Calculated properties

AlCoF6 (space group No. 148) / r2SCAN meta-GGA / net magnetization: 0.50 μB per atom